DFT results

AgGePSe (No. 160) by OFR2 -> DOS near EF (about ±0.2 eV) 0.178 states/eV per atom, mean Fermi speed 3.479 10⁵ m/s
SrCdCl4 (I41/a) by r2SCAN+rVV10 -> atomic volume 26.7 Å³/atom
PdCu5Zn4 (No. 12) by DFT (r2SCAN) -> Im ε_inter at ħω = 0.5 eV 66, Im ε_inter at ħω = 0.75 eV 32, Im ε_inter at ħω = 1 eV 19, Im ε_inter at ħω = 1.25 eV 11, Im ε_inter at ħω = 1.5 eV 5.7, Im ε_inter at ħω = 2 eV 5.4
Zr3P (No. 62), (301) surface plane by DFT (PBEsol) -> surface formation energy 1.98 J m-2
MgCuAl (No. 38) by DFT (r2SCAN) -> electronic density of states at the Fermi level N(EF) 0.25 per eV per atom
IrSb3S6 (No. 11) by r2SCAN+rVV10 shifted to the HSE06 gap -> theoretical absorption onset relative to the band gap 0.22 eV, energy at which direct absorption first reaches 10 per micrometre 1.95 eV, α at 589 nm (direct transitions only) 13 per μm, photovoltaic efficiency limit of a 0.5 μm film from direct optical transitions 27.2 %
Sr5N2S2 (No. 12) by hybrid DFT (HSE06) -> theoretical min. direct gap 1.78 eV, bandgap calculated with spin–orbit coupling (SOC) 1.67 eV
SnGeO3 (P21/c), (110) surface, ending in Sn over 2 O, from the bulk band edges by r2SCAN+rVV10 -> E_vac − E_CBM 2.86 eV
La4CoAu3 (No. 123) by DFT (r2SCAN) -> atomic volume 25.9 Å³/atom
CaPdAl6 (No. 123) by LAK -> atomic volume 19.4 Å³/atom
SrInTaO5 (C2/c), holes by r2SCAN+SOC -> maximum PF/τ at room temperature 13 ×10¹⁰ W/(m K² s), maximum PF/τ at 600 K 21 ×10¹⁰ W/(m K² s), maximum PF/τ at 900 K 24 ×10¹⁰ W/(m K² s)
MgIn2 (P2/m) by DFT (r2SCAN) -> ρ × λ (worst axis) 9.95 ×10⁻¹⁶ Ω m²
In2O3 (No. 62) by DFT (r2SCAN) (remark: doubtful) -> static k value 34.8
Si3PH6 (No. 199) by DFT (r2SCAN) -> ΔHf -0.01 eV/atom
KLiMnI4 (No. 82) by r2SCAN+SOC -> magnetic anisotropy energy density 0.45 MJ/m³, magnetic anisotropy energy (MAE) 0.77 meV per magnetic atom
Cu2Au8Sn (C2/m) by DFT (r2SCAN) -> real part of the dielectric function at 633 nm -13, imaginary part of the dielectric function at 633 nm 9.8
Ba2MgAg3Al4 (No. 115) by DFT (r2SCAN) -> mean Bader effective charge QB of Ba 1.21 e, mean Bader effective charge QB of Mg 1.34 e, mean Bader effective charge QB of Ag -1.45 e, mean Bader effective charge QB of Al 0.15 e
Pb4SeTe3 (No. 47), Sb atom occupying a Pb lattice site (Sb_Pb) (site 2 of 3), 1/16 substitution by optB88-vdW -> theoretical energy gap between occupied and unoccupied states 0.000 eV
SrP2PtO6 (No. 166) by MACE-MPA-0 (machine-learned potential) -> atomic volume 13.1 Å³/atom
Ba2HgIn (No. 225) by DFT-LDA -> DOS near EF (about ±0.2 eV) 0.689 states/eV per atom, mean Fermi speed 5.279 10⁵ m/s
Ca2Ir2Ag (Immm) by r2SCAN+SOC -> DOS near EF (about ±0.4 eV) 0.464 states/eV per atom
Ti3O5 (No. 12), 600 K by r2SCAN+U -> lattice thermal conductivity 4.6 W m-1 K-1, κL (isotopically pure) 4.6 W m-1 K-1, phonon thermal conductivity κph in grains of size 100 nm 3.9 W m-1 K-1, lattice heat diffusivity 1.3 mm²/s, volumetric specific heat at constant volume 3.40 MJ/(m³ K), heat-capacity-weighted anharmonic linewidth-to-frequency ratio in percent 4.7
CsSbF6 (No. 148) by hybrid DFT (HSE06) -> theoretical min. direct gap 7.93 eV, bandgap calculated with spin–orbit coupling (SOC) 7.83 eV, theoretical min. direct gap (incl. SOC) 7.93 eV
ThMnPN (No. 129) by r2SCAN shifted to the HSE06 gap -> long-wavelength index of refraction 3.18, electronic part of the relative permittivity (εel) 10.1, refractive index n (λ = 589 nm) 3.83, long-wavelength birefringence 0.296, optical birefringence at 589 nm 0.572, energy at which direct absorption first reaches 1 per micrometre 1.76 eV
Ca2YTe3 (P-3m1) by DFT (r2SCAN) -> DOS near EF (about ±0.2 eV) 0.281 states/eV per atom, Voigt–Reuss–Hill shear modulus 29.37 GPa, Hill Young's modulus EH 73.02 GPa, elastic constant C11 84.54 GPa, elastic constant C12 23.85 GPa, elastic constant C13 33.49 GPa
β-Ge3N4 (P63/m), Ga on Ge's site by r2SCAN with HSE06 band edges (remark: further charges may be stable) -> charge-state transition level (1-/0) referenced to the VBM 1.01 eV, charge-state transition level (1-/0) under the CBM 2.69 eV
GeSiS4 (I-4), P on Si's site by hybrid DFT (HSE06) -> charge-state transition level (1-/1+) referenced to the VBM 2.67 eV, charge-state transition level (1-/1+) under the CBM 0.91 eV
Sc8Sn4TeSe3 (No. 166) by DFT (PBEsol) -> elastic constant C44 60.74 GPa, Voigt-Reuss-Hill Poisson ratio ν_VRH 0.348, polycrystalline longitudinal elastic wave velocity vl 4.354 km s⁻¹, transverse wave speed cT in a polycrystalline solid 2.102 km s⁻¹, ΘD (elastic) 248.5 K
CaAu (No. 63) by DFT (r2SCAN) -> shear modulus G 20.0 GPa, elastic modulus (E) 53.2 GPa, Poisson ratio 0.33, theoretical density 7.81 g/cm^3, bulk modulus −V(∂P/∂V) 52.1 GPa, universal elastic anisotropy index 0.39
Tl(0001)/MoS2 monolayer junction by r2SCAN+rVV10 -> unrelaxed interfacial cleavage energy 0.498 J m-2, monolayer–substrate separation 3.06 angstrom, contact work function 3.56 eV, vacuum level shift on adding the 2D layer 0.902 eV
MgBr2 on GaSe by r2SCAN+rVV10 -> Eb 10.2 meV/Å^2, interlayer distance d 3.60 angstrom, interlayer dipole step -0.0638 eV
Mg2InBi2 (No. 11) by r2SCAN+rVV10 -> absorption cross section per unit volume of a small sphere in water from 400 to 700 nm 10 μm²/μm³, absorption cross section per unit volume of a small sphere in water from 700 to 1350 nm 4.1 μm²/μm³